Ag2CdGeSSe3 in Cm
functional: r²SCAN
unit cell volume: 408.0 Å³
number of formula units Z: 2
volume per atom: 25.50 Å³

Ru2VIn in Fm-3m
functional: r²SCAN
unit cell volume (16 atoms): 236.8 Å³

Hf<sub>3</sub>Sn in Pm-3n
functional: GGA-PBEsol
volume of the conventional unit cell (Z = 2): 168.0 Å³

ordered Ba<sub>0.5</sub>Sr<sub>0.5</sub>LaZn<sub>2</sub>Si<sub>2</sub> in C2/m
functional: r²SCAN
unit-cell volume (24 atoms): 574.7 Å³

Hf<sub>3</sub>Rh<sub>2</sub>Si<sub>3</sub> in Cmcm
functional: r²SCAN
cell volume V (32 atoms): 515.5 Å³

Lu<sub>2</sub>MgGa<sub>2</sub> in P4/mbm
functional: r²SCAN
unit cell volume: 216.5 Å³
number of formula units Z: 2

Ta<sub>2</sub>O<sub>5</sub> in Cmmm
functional: DFT-LDA
volume of the unit cell: 190.4 Å³
number of atoms in the cell: 14

L12 Fe<sub>3</sub>Pt in Pm-3m
functional: GGA-PBEsol
unit cell volume (Z = 1): 49.30 Å³
volume per atom: 12.32 Å³

Cr<sub>2</sub>Ga in I4/mmm
functional: r²SCAN
cell volume (6 atoms): 73.24 Å³
volume per atom: 12.21 Å³

Hg<sub>4</sub>TeSe<sub>3</sub> in P-43m
functional: r²SCAN
cell volume: 248.1 Å³
number of formula units Z: 1

LaNbO<sub>4</sub> in P-4m2
functional: PET-MAD-S 1.6 (machine-learned potential)
volume of the unit cell: 74.79 Å³
number of formula units Z: 1
volume per atom: 12.47 Å³

CaZn<sub>3</sub>Ge<sub>2</sub> in C2/m
functional: r²SCAN
unit cell volume (24 atoms): 447.4 Å³

CuSnO<sub>2</sub> in P4mm
functional: PBE+D3(BJ)
unit cell volume (4 atoms): 60.45 Å³

SnSO<sub>4</sub> in Pnma
functional: MACE-MPA-0 (machine-learned potential)
conventional cell volume (Z = 4): 375.9 Å³
volume per atom: 15.66 Å³

Co<sub>2</sub>HfGe<sub>2</sub> in I4/mmm
functional: BEEF-vdW
cell volume (10 atoms): 145.8 Å³

Zr2Sn in P4/nmm
functional: HSE12s
unit cell volume: 137.1 Å³
number of atoms in the cell: 6
volume per atom: 22.85 Å³

Si<sub>2</sub>CGe in Pmc2<sub>1</sub>
functional: PET-MAD-S 1.6 (machine-learned potential)
conventional cell volume: 118.7 Å³
number of atoms in the cell: 8

Sr<sub>4</sub>H<sub>7</sub> in Pm
functional: r²SCAN
conventional cell volume (11 atoms): 182.5 Å³
volume per atom: 16.59 Å³

Cs<sub>2</sub>Re<sub>2</sub>S<sub>5</sub> in R-3c
functional: rev-vdW-DF2
unit-cell volume (hexagonal axes): 4674 Å³
number of formula units Z: 18

orthorhombic PdS2 in Pbca
functional: optB86b-vdW
conventional cell volume (12 atoms): 229.1 Å³

AlB<sub>3</sub>As<sub>4</sub> in R3m
functional: DFT-LDA
cell volume V (hexagonal axes, 24 atoms): 370.1 Å³

HfSiGe<sub>2</sub> in P-4m2
functional: GGA-PBE
cell volume V (4 atoms): 101.8 Å³
volume per atom: 25.45 Å³

MgAlNOF<sub>6</sub> in Imma
functional: HSE06+D3
cell volume (40 atoms): 491.6 Å³
volume per atom: 12.29 Å³

Pb3LaTa3O12 in R3m
functional: GGA-PBEsol
volume of the conventional unit cell (hexagonal axes): 749.2 Å³
number of atoms in the cell: 57
volume per atom: 13.14 Å³